Simulation summary

KVBrCl4 (C2/m) / r2SCAN+U+rVV10 (remark: Some of its fitted couplings may be false, so none of these values can be relied on) / Curie Weiss temperature 2.8 K
Mn2ScTaO6 (P21/c) / r2SCAN+U / Curie Weiss temperature -84 K